According to DFT-r2SCAN, B incorporated on the Si site in a-Hf2Si2N2O5 (EF pinned at the VBM, reservoirs: α-rhombohedral boron and elemental silicon, site-averaged) (remark: the same calculation in HSE06 failed its lab check in oxides; a learned potential made the glass) has a defect formation energy (q = 0) of 2.79 eV and a defect formation energy (q = -1) of 3.20 eV.

At the DFT-r2SCAN level, a Si monovacancy in a-La2Si2O7 (mean over sites, Fermi level at the valence band's top, against Si) (remark: the same calculation in HSE06 failed its lab check; a learned potential made the glass) shows a defect formation energy (q = -2) of 12.97 eV, a defect formation energy (q = -3) of 15.23 eV and a defect formation energy (q = -4) of 16.78 eV.